First-principles data

At the HSE06+SOC level, holes in MgH4C4O6 (C2/c) (remark: The holes are so heavy that they may hop rather than move in bands, which the calculation assumes) shows a highest power factor over relaxation time (300 K) of 8.0 ×10¹⁰ W/(m K² s), a highest power factor over relaxation time (600 K) of 8.4 ×10¹⁰ W/(m K² s) and a highest power factor over relaxation time (900 K) of 7.3 ×10¹⁰ W/(m K² s).

At the r2SCAN level, Tl2Sb2O(PO4)2 (Cm, monoclinic) shows a density of 5.20 g/cm³, an energy above competing phases of 35 meV/atom and a cohesive energy of 4.57 eV/atom.

At the r²SCAN with HSE06 band edges level, H_i in Y2(CO3)3 (I2_13, cubic) (in the growth that favours it most) shows a formation energy with Fermi level at valence band top (charge +1) of -2.16 eV and a formation energy with Fermi level at valence band top (charge -1) of 5.94 eV.

At the r²SCAN+rVV10 level, CdBrCl (R3m) shows a field gradient Vzz (Cd) of 1.43 ×10²¹ V/m², a field gradient's asymmetry (Cd) of 0.00, a field gradient Vzz (Br) of -1.41 ×10²¹ V/m², a field gradient's asymmetry (Br) of 0.00, a quadrupole coupling size (Br) of 10.5 MHz and a highest NQR line (Br) of 5.24 MHz.

At the r²SCAN+rVV10 level, CaNp2Cl8 (C2/m, monoclinic) shows a hole mass (along b) of 3.5 m_e.

At the r²SCAN with the coupling to phonons level, TiAlB4 (P6/mmm, hexagonal) shows a Sommerfeld coefficient γ in r2SCAN of 3.16 mJ/(mol K²).

According to r²SCAN+rVV10 with HSE06 band edges, trigonal SiO2 (10-10)/4H SiC (11-20) has a valence offset (film less substrate) of -2.97 eV and a conduction offset (film less substrate) of 1.75 eV.

According to PBEsol, SrAs2S4 (P1) has a static dielectric constant of 20.4.

According to r2SCAN, Zn2PtO4 (Imma) has a hole mass (along a) of 0.86 m_e, a hole mass (along c) of 2.1 m_e and a hole mass (along b) of 4.3 m_e.

According to r2SCAN, LaRh2GeSb (P4/nmm, tetragonal) has a resistivity times mean free path along worst axis of 58.2 ×10⁻¹⁶ Ω m².

At the GFN1-xTB (tight binding) level, Nb11W (Immm) (at 10 GPa) shows a volume of 17.4 Å³ per atom.

In experiments on LiN3 (C2/m), the density is 1.8 g/cm³. According to HSE06, LiN3 (R-3m, rhombohedral) has a density of 1.820 g/cm³, a mean distance to the nearest neighbour of 1.441 Å, a lattice constant a of 3.292 Å, a lattice constant c of 14.28 Å and a mean distance from the Li site to its 6 nearest neighbours of 2.253 Å.

According to r2SCAN, Rh3CuGa2 (P-3m1, trigonal) has an electrons per atom (filled shells, Rh 4d) of 8.4, a band centre from the Fermi level (filled shells, Rh 4d) of -2.48 eV, an electrons per atom (filled shells, Cu 3d) of 9.7, a band centre from the Fermi level (filled shells, Cu 3d) of -2.46 eV, an electrons per atom (filled shells, Ga 4s) of 1.1 and a band centre from the Fermi level (filled shells, Ga 4s) of -7.41 eV.

At the r²SCAN+rVV10 level, W3MoSe2S6 (P3m1) (at 600 K) shows a lattice thermal conductivity (a) of 61 W/(m K), a lattice thermal conductivity (b) of 61 W/(m K) and a lattice thermal conductivity (c) of 0.43 W/(m K).

At the r2SCAN level, Er4Rh7Sb6 (Im-3m, cubic) (remark: metallic, and in good metals electrons carry most of the heat) shows an electronic thermal conductivity by Wiedemann Franz at 300 K of 9.0 W/(m K), a bulk over shear modulus of 2.22, a longitudinal sound speed of 4.51 km/s, a transverse sound speed of 2.39 km/s, a mean sound speed of 2.67 km/s, a Debye temperature of 296 K and a minimum lattice thermal conductivity of 0.72 W/(m K).

At the PBEsol level, YScSn (P4/nmm, tetragonal) shows a lowest optical phonon at the zone centre (negative if imaginary) of 74.74 cm⁻¹, a resistivity from phonons at 300 K (in the basal plane) of 64.22 μΩ cm, a resistivity from phonons at 300 K (along c) of 81.68 μΩ cm, an electron-phonon coupling constant λ of 0.255 and an electrons' mean free path at 300 K of 3.618 nm.